Cs2SeS4 [C2] / HSE06+D3 / unit cell volume (56 atoms) 1894 Å³ / volume per atom 33.83 Å³
Sr5Mg8Hg4PbAs12 [C2/m, no. 12] / r2SCAN+rVV10 / volume of the unit cell 1493 Å³ / number of atoms in the cell 60
indium bismuth antimonide In4BiSb3 [I4mm, no. 107] / DFT-PBEsol (remark: doubtful: it relaxed to a cell whose proportions differ from the given one's by over 8%) / unit cell volume (16 atoms) 448.1 Å³
intermetallic Li7VSn [Cmmm, no. 65] / DFT-PBE / volume of the conventional unit cell (36 atoms) 640.1 Å³
Ag2CdSiSeS3 [Pmn2_1, no. 31] / HSE06+D3 / volume of the unit cell 353.9 Å³ / number of formula units Z 2
potassium lithium thorium sulfide K2Li2ThS4 [C2/m, no. 12] / DFT-PBEsol / unit cell volume 424.9 Å³ / number of formula units Z 2 / volume per atom 23.60 Å³
CaMg2P2O8 [P-3, no. 147] / DFT-PBEsol / unit-cell volume (13 atoms) 174.3 Å³ / volume per atom 13.41 Å³
niobium tungsten oxide Nb3WO8 [C2/m, no. 12] / DFT-PBEsol / volume of the unit cell (Z = 2) 275.4 Å³
intermetallic HfZrMn4 [R3m, no. 160] / DFT-r2SCAN / unit cell volume (hexagonal axes) 290.0 Å³ / number of formula units Z 3
thallium gallium oxide TlGaO2 [P2_12_12_1, no. 19] / DFT-r2SCAN / unit-cell volume 254.4 Å³ / number of atoms in the cell 16
HfZrSi2Se8 [I-4, no. 82] / PET-OMat-S (machine-learned potential) / unit-cell volume 539.1 Å³ / number of formula units Z 2 / volume per atom 22.46 Å³
TaSi4Ge5 [Cm, no. 8] / PET-OMat-S (machine-learned potential) / unit-cell volume 458.6 Å³ / number of atoms in the cell 20
magnesium manganese telluride MgMnTe2 [P-4m2, no. 115] / r2SCAN+rVV10 / unit cell volume 128.6 Å³ / number of formula units Z 1 / volume per atom 32.14 Å³
intermetallic CaMgPt2Al [I-4m2, no. 119] / DFT-r2SCAN / cell volume (Z = 2) 194.6 Å³
Li2TaNbO6 [R-3] / SevenNet-l3i5 (machine-learned potential) / volume of the unit cell (hexagonal axes) 331.0 Å³ / number of formula units Z 3
intermetallic TaNbTi2Al12 [Pmmm, no. 47] / PET-OMat-S (machine-learned potential) / volume of the unit cell 254.5 Å³ / number of atoms in the cell 16
Sr2TeI2 [P-3m1] / rev-vdW-DF2 / cell volume 208.9 Å³ / number of formula units Z 1
copper indium oxide Cu5InO4 [P-1, no. 2] / DFT-r2SCAN / unit-cell volume (Z = 8) 1030 Å³
ordered Hf0.75Ti0.25O2 [I-42m, no. 121] / DFT-r2SCAN / cell volume V 258.5 Å³ / number of atoms in the cell 24
intermetallic LaYPt4Ga4 [P4mm, no. 99] / DFT-PBE / cell volume V (Z = 1) 193.7 Å³
manganese aluminum silicide MnAlSi [Fdd2, no. 43] / DFT-PBE / unit cell volume (Z = 8) 293.8 Å³
C18H10Cl2O2S2 [P-1] / HSE06+D3 / unit cell volume (Z = 1) 389.6 Å³ / volume per atom 11.46 Å³
half-Heusler ScNiBi / DFT-r2SCAN / unit cell volume (12 atoms) 239.4 Å³ / volume per atom 19.95 Å³
zinc-blende GaSb / optB88-vdW / cell volume (Z = 4) 238.7 Å³